DFT results

Q: What does r²SCAN give for TiNiRuAl (space group F-43m)?
A: The K0 is 197 GPa.

Task: estimate the r2SCAN+rVV10 result for C13H9MnNO5 (space group Imma).
Answer: b-axis electron effective mass 2.6 mₑ, electron m* (∥ c) 6.8 mₑ and electron m* (∥ a) 11 mₑ